Calculated properties

[r²SCAN+SOC] delafossite AgScO2, hole carriers: peak thermoelectric power factor per relaxation time at room temperature = 35 ×10¹⁰ W/(m K² s), peak thermoelectric power factor per relaxation time at 600 K = 74 ×10¹⁰ W/(m K² s), peak thermoelectric power factor per relaxation time at 900 K = 94 ×10¹⁰ W/(m K² s)
[HSE06+SOC] apatite-type Sr10(PO4)6S, hole carriers (remark: The holes are so heavy that they may hop rather than move in bands, which the calculation assumes): peak thermoelectric power factor per relaxation time at room temperature = 2.1 ×10¹⁰ W/(m K² s), peak thermoelectric power factor per relaxation time at 600 K = 1.3 ×10¹⁰ W/(m K² s), peak thermoelectric power factor per relaxation time at 900 K = 0.95 ×10¹⁰ W/(m K² s)
[r²SCAN+SOC] YbCdGe [#189], conduction electrons (remark: The undoped crystal's own electrons and holes change the coefficient by 10 μV/K or more up to 10²⁰ per cm³ at 300 K, up to 10²¹ at 600 K and up to 10²¹ at 900 K, and the second set's often at heavier doping and lower temperature too. Those values hang on the overlap, and on giving electrons and holes the same relaxation time. r2SCAN can close a real gap): maximum power factor divided by relaxation time at room temperature with a Seebeck coefficient magnitude of at least 100 μV/K = 51 ×10¹⁰ W/(m K² s)
[r²SCAN+SOC] La3Ga2AlO9 [P-3m1], electrons: peak thermoelectric power factor per relaxation time at room temperature = 6.2 ×10¹⁰ W/(m K² s), peak thermoelectric power factor per relaxation time at 600 K = 16 ×10¹⁰ W/(m K² s), peak thermoelectric power factor per relaxation time at 900 K = 25 ×10¹⁰ W/(m K² s)
[HSE06+SOC] AgCNH2S2 [I-42d], holes: peak thermoelectric power factor per relaxation time at room temperature = 18 ×10¹⁰ W/(m K² s), peak thermoelectric power factor per relaxation time at 600 K = 29 ×10¹⁰ W/(m K² s), peak thermoelectric power factor per relaxation time at 900 K = 31 ×10¹⁰ W/(m K² s)
[HSE06+SOC] clinometaborite (HBO2), conduction electrons: peak thermoelectric power factor per relaxation time at room temperature = 4.0 ×10¹⁰ W/(m K² s), peak thermoelectric power factor per relaxation time at 900 K = 27 ×10¹⁰ W/(m K² s)
[HSE06+SOC] BiI3 [#162], conduction electrons: peak thermoelectric power factor per relaxation time at room temperature = 2.4 ×10¹⁰ W/(m K² s), peak thermoelectric power factor per relaxation time at 600 K = 6.4 ×10¹⁰ W/(m K² s), peak thermoelectric power factor per relaxation time at 900 K = 12 ×10¹⁰ W/(m K² s)
[HSE06+SOC] CaGa2S4 [#66], conduction electrons: peak thermoelectric power factor per relaxation time at room temperature = 12 ×10¹⁰ W/(m K² s), peak thermoelectric power factor per relaxation time at 600 K = 26 ×10¹⁰ W/(m K² s), peak thermoelectric power factor per relaxation time at 900 K = 35 ×10¹⁰ W/(m K² s)